DFT results

At the r²SCAN level, Hf2WSi2 [P4/mbm] shows a cell volume per atom of 16.5 Å³/atom.